{"formula": "Al2CNb3", "sg": "P4_132", "case": "dilute O_C", "xc": "DFT (r2SCAN)", "dissolution energy at saturation [eV]": 0.83, "solute misfit volume [Å³ per solute atom]": -2.4}
{"formula": "GeNi2PY", "sg": "I4mm", "case": "Si_Ge, 1-in-5 replacement", "xc": "MACE-MPA-0 (machine-learned potential)", "substitution energy E_sub [eV]": -0.40}
{"formula": "Ge2Te3", "sg": "P-31m", "case": "Ge_Te + Te_Ge antisite pair, charge: 0", "xc": "r2SCAN+rVV10", "remark": "ends as another defect, in which an exchanged atom lies far from the site that it was given", "site-exchange energy for two neighboring atoms [eV]": 0.90}
{"formula": "PtSi(110)/Si(111) interface", "xc": "hybrid DFT (HSE06)", "remark": "an idealized interface; the same calculation in r2SCAN failed its lab check", "barrier height for electrons (ΦB,n) [eV]": 0.56, "ΦBp [eV]": 0.59}
{"formula": "La2MnGaO6", "sg": "P21/c", "xc": "r2SCAN+U", "electron effective mass along b [m_0]": 1.5, "effective mass of electrons at an angle of 10° to the normal of the ab plane [m_0]": 1.6, "me* (10° from [100]) [m_0]": 2.5}
{"formula": "Mn3Nb6O11", "sg": "P-3m1", "xc": "r2SCAN+U and HSE06", "highest LO frequency of the IR-active modes [cm⁻¹]": 689}
{"formula": "C22H18CuN10O14S4", "sg": "P-1", "xc": "r2SCAN+rVV10", "electron density-of-states effective mass [m_0]": 10, "conduction-band effective DOS at 300 K [per cm³]": 8.4e+20, "energy difference from the first conduction band to the next with the same spin [eV]": 0.22, "opposite-spin CB edge relative to the overall CB minimum [eV]": 0.24, "hole effective mass [m_0]": 22, "mh* (DOS) [m_0]": 10}
{"formula": "Bi3Nb12Sb", "sg": "Pmmm", "xc": "DFT (r2SCAN)", "Bader partial charge averaged over Nb sites [e]": 0.34, "Bader partial charge averaged over Bi sites [e]": -0.98, "Bader partial charge averaged over Sb sites [e]": -1.11}